According to r²SCAN, HfNiPt6 [P4/mmm] has a ρ × λ (worst axis) of 12.7 ×10⁻¹⁶ Ω m².
At the r2SCAN+rVV10 level, Ba3CeSe7 [#44] shows an avg. Bader vol. (Ba) of 27.2 Å^3, an avg. Bader vol. (Ce) of 19.1 Å^3 and an avg. Bader vol. (Se) of 34.1 Å^3.
At the r2SCAN+rVV10 level, BaAsH [#11] shows a hole mass along the b-axis of 0.44 m0, a mh* at 6° from [10−1] of 0.45 m0 and a mh* at 16° from [101] of 0.48 m0.
According to r²SCAN, Ti2FeGe2 [#127] (remark: metallic, and in good metals electrons carry most of the heat) has a ratio of bulk modulus to shear modulus of 1.60, a longitudinal sound velocity of 6.27 km/s, a sound velocity vT (shear mode) of 3.67 km/s, a mean sound speed of 4.06 km/s, a TD of 490 K and a glass limit of κ_lat of 1.2 W m⁻¹ K⁻¹.